First-principles data

| formula | symmetry | functional | result |
|---|---|---|---|
| LiTaO<sub>2</sub> | P6<sub>3</sub>/mmc | DFT-PBEsol | unit cell volume (Z = 2) 75.43 Å³ |
| Hf<sub>2</sub>W<sub>7</sub> | P-3m1 | DFT-r2SCAN | volume of the conventional unit cell 150.9 Å³; number of formula units Z 1; volume per atom 16.76 Å³ |
| Sc<sub>2</sub>SiSe | R-3m | AM05 | unit cell volume (hexagonal axes) 237.7 Å³; number of formula units Z 3; volume per atom 19.81 Å³ |
| C20H32Cl2CuN4O12 | P-1 | r2SCAN+rVV10 | unit-cell volume (Z = 1) 642.6 Å³ |